| Formula | Space group | Method | Electron effective mass [m_0] |
|---|---|---|---|
| AsGeInS | P3m1 | r²SCAN+rVV10 | 0.14 |